DFT results

Formula; Space group; System; Method; Remark; Result
Sn2(SO4)3; P-1; Cl atom occupying an O lattice site, 2i site at (0.32, 0.39, 0.86); DD-RSH-CAM; -; "transition level (-1/+1) above Ev 3.59 eV; transition level (-1/+1) below Ec 2.82 eV"
zinc-blende BP; -; -; r2SCAN; -; r2SCAN-BTE phonon thermal conductivity at room temperature, maximised over all directions 469.91 W/m·K
Sr2IrSbN; P4/mmm; -; r²SCAN+rVV10; -; "Sr 4d partial density of states at the Fermi level per eV per Sr atom 0.14; Ir 5d partial density of states at the Fermi level per eV per Ir atom 0.59; Sb 5s partial density of states at the Fermi level per eV per Sb atom 0.030; Sb 5p partial density of states at the Fermi level per eV per Sb atom 0.82; N 2p partial density of states at the Fermi level per eV per N atom 0.25"
Sb4Te2S; R-3m; -; vdW-DF3-opt2; -; formation enthalpy -0.12 eV/atom
cubic ScPt(110) on top of cubic ScAs(100); -; -; r²SCAN+rVV10; -; "separation work 1.68 J/m²; shortest interatomic distance across the interface 2.58 Å; work function of the film minus that of the substrate -0.648 eV"
half-Heusler VCoSn; -; -; r2SCAN; -; "electron Fröhlich parameter αe 0.191; electron polaron stabilization energy 7.7 meV; e⁻ polaron eff. mass 0.52 m_0; Fröhlich α (holes) 0.318; Eb (hole polaron) 13 meV; polaron-renormalized hole effective mass 1.7 m_0"
ZrAu2AsP; Pm; -; r²SCAN+rVV10; -; theoretical E_gap 0.00 eV
CoGa3; Pnma; -; r2SCAN; elastically unstable; "C11 146 GPa; C12 110 GPa; C13 107 GPa; C22 213 GPa; C23 71.2 GPa; C33 185 GPa"
orthorhombic Cr2Mo3O12; Pbcn; -; r²SCAN+U and HSE06; -; "position of the strongest infrared absorption band 831 cm^-1; intensity of the strongest infrared line 3763 km/mol; ΣI_IR 19032 km/mol; highest LO frequency of the IR-active modes 1013 cm^-1"
ordered TiSnS2.5Se1.5; P3m1; -; r²SCAN+D3(BJ); -; volume per atom 22.2 Å3/atom
ordered BaSe0.25Te0.75; Cmmm; same cell size and shape as Pb4SeTe3; HSE06; -; theoretical minimum direct band gap 1.628 eV
rhombohedral KNdTe2(0001) on top of orthorhombic Pb2OClF(111); -; -; r²SCAN+rVV10; -; "separation work 0.716 J/m²; shortest interatomic distance across the interface 2.45 Å; interface dipole potential -2.02 eV"
Ni9PtGe2; P4/mmm; -; r²SCAN with spin–orbit coupling; -; spin magnetisation 0.32 T
Tl2GeSe3; P-1; Sb atom occupying a Ge lattice site, at the allowed chemical potentials that minimize its formation energy; r²SCAN+rVV10 with HSE06 band edges; -; "E_form at the VBM (q = +1) 0.26 eV; E_form at the VBM (q = 0) 1.07 eV; E_form at the VBM (q = -1) 1.40 eV"
SeO2; Fdd2; -; revM06; -; theoretical E_gap 5.76 eV
Pt2AgIn4; R-3m; -; r2SCAN; -; "Pt 5d partial density of states at the Fermi level per eV per Pt atom 0.21; Ag 4d partial density of states at the Fermi level per eV per Ag atom 0.046; In 5s partial density of states at the Fermi level per eV per In atom 0.085; In 5p partial density of states at the Fermi level per eV per In atom 0.41"
Y5SbP4; R-3m; -; r2SCAN; -; "ωp (E ∥ a) 2.6 eV; c-axis plasma frequency 1.2 eV"
ZrNi2Si2; I4/mmm; -; r2SCAN; -; phonon energy at which the cumulative resistivity at 77 K reaches 50% of its total 18 meV
La3Rh4Ga2Si2; Immm; -; r2SCAN; -; electronic DOS at the Fermi energy 0.59 per eV per atom
YTaGe; P4/nmm; -; PBEsol; doubtful: the average over energy may be far from the value at the Fermi level itself, and can even change the other way; electronic density of states near the Fermi level (within about 0.2 eV) 0.989 states/eV per atom
Pd7InP2; I4/mmm; -; r2SCAN; -; "ħω_p (intraband, unscreened) 4.47 eV; lowest bare plasma energy over all polarisations 4.37 eV; position of the lowest plasmon resonance 16.07 eV; plasmonic quality factor −ε1/ε2 at 633 nm 0.34; solar absorptivity of the opaque material 40 %; luminous transmittance of a 10 nm thick film 27 %"
Fe9Co2Ni; P4/mmm; -; PBEsol+SOC; -; "electronic density of states near the Fermi level (within about 0.4 eV) 0.811 states/eV per atom; highest spin moment of any atom 2.622 μB; maximum absolute site-resolved orbital moment m_orb 0.076 μB"
amorphous As46Ge20Se34; -; -; r²SCAN+rVV10; "a learned potential made the glass; this method failed its lab check; its conductivities tend to be low"; "Allen-Feldman thermal conductivity at 100 K 0.142 W/m·K; Allen-Feldman thermal conductivity at 150 K 0.152 W/m·K; Allen-Feldman thermal conductivity at 200 K 0.156 W/m·K; Allen-Feldman thermal conductivity at 250 K 0.159 W/m·K; Allen-Feldman thermal conductivity at 400 K 0.161 W/m·K; Allen-Feldman thermal conductivity at 500 K 0.162 W/m·K"
Pt2Al3; P-3m1; -; HISS; -; electronic density of states near the Fermi level (within about 0.4 eV) 0.153 states/eV per atom
C7H9N; Fdd2; -; r²SCAN+rVV10; -; "energy above the hull (EAH) 123 meV/atom; atomisation energy per atom 4.77 eV/atom; density 1.17 g/cm3"
Na2Nd3Te2Se3; R3m; -; r2SCAN; -; volume per atom 29.5 Å3/atom
Rb3Ca2SnCl9; P-3m1; -; r²SCAN+rVV10; -; "DOS effective mass md* of the conduction band 1.1 m_0; effective density of states in the conduction band at room temperature 2.8e+19 cm⁻³; energy separation to the next conduction band 0.06 eV; hole effective mass 6.6 m_0; hole density-of-states effective mass 11 m_0; VB effective density of states at room temperature 8.8e+20 cm⁻³"
LaPdP; P63/mmc; -; r2SCAN; -; "modulus of rigidity 47.8 GPa; E 125 GPa; ν 0.31; density 7.24 g/cm3; bulk modulus under hydrostatic loading 107 GPa; universal anisotropic index 0.14"
cubic YPd3(110) on top of cubic ScPt(110), lattice match 3; -; -; r²SCAN+rVV10; -; "separation work 3.14 J/m²; shortest interatomic distance across the interface 2.44 Å; work function of the film minus that of the substrate 0.787 eV"
NaBa2Ta3O9; P-3m1; neutral B interstitial, 30-atom host supercell, chemical potentials taken from the elemental phases; r2SCAN; -; defect formation energy 3.88 eV
TaNiAs; Pnma; -; the RPA on formation and cohesion (on r²SCAN's orbitals); -; "RPA cohesive energy 5.50 eV/atom; RPA formation energy -0.45 eV/atom"
YScRu; I4mm; -; r2SCAN; -; "R at λ = 450 nm 44 %; R at λ = 550 nm 47 %; R at λ = 633 nm 51 %; R at λ = 650 nm 52 %"